[HSE06 hybrid DFT] UAg₂Ge₂ (I4/mmm): computed band gap = 0.00 eV
[HISS+SOC] In2PbF4 (I4/mmm), sheet, 1 layer: computed band gap = 3.44 eV